Calculated properties

r²SCAN+SOC run on strontium titanium nitride (SrTiN₂) (space group P4/nmm, No. 129), n-type conduction (remark: The undoped crystal's own electrons and holes change the coefficient by 10 μV/K or more up to 10¹⁸ per cm³ at 900 K, and the second set's often at heavier doping and lower temperature too. Those values hang on the gap, and on giving electrons and holes the same relaxation time. r2SCAN usually makes a gap too narrow. HSE06 gives these bands a gap of 1.94 eV) finished: thermopower at room temperature for a doping level of 1e+18 cm⁻³ = -463 uV/K, thermopower at room temperature for a doping level of 1e+19 cm⁻³ = -265 uV/K, thermopower at room temperature for a doping level of 1e+20 cm⁻³ = -80 uV/K